Computed values

According to r2SCAN meta-GGA, ordered Hf0.5Zr0.5Pt3 (No. 123) has a Vzz(Hf) of -0.54 ×10²¹ V/m², a η of the EFG at Hf of 0.00, an unsigned quadrupole coupling constant (QCC) of Hf of 43.7 MHz, a highest-frequency Hf NQR line of 9.37 MHz, a Vzz(Zr) of 0.28 ×10²¹ V/m² and a η of the EFG at Zr of 0.00. At the r2SCAN meta-GGA level, U2BaS5 (No. 14) shows a Vzz(Ba) of 6.42 ×10²¹ V/m², a η of the EFG at Ba of 0.03, an unsigned quadrupole coupling constant (QCC) of Ba of 36.6 MHz and a highest-frequency Ba NQR line of 18.3 MHz. At the r2SCAN meta-GGA level, Hf4PdGa (P4/mcc) shows a Vzz(Hf) of 9.45 ×10²¹ V/m², a η of the EFG at Hf of 0.29, an unsigned quadrupole coupling constant (QCC) of Hf of 770 MHz, a highest-frequency Hf NQR line of 164 MHz, a Vzz(Pd) of -5.76 ×10²¹ V/m² and a η of the EFG at Pd of 0.00. At the r2SCAN meta-GGA level, PtYCa2Ba (No. 123) shows a Vzz(Ba) of 3.08 ×10²¹ V/m², a η of the EFG at Ba of 0.00, an unsigned quadrupole coupling constant (QCC) of Ba of 17.6 MHz, a highest-frequency Ba NQR line of 8.80 MHz and a Vzz(Ca) of -5.85 ×10²¹ V/m².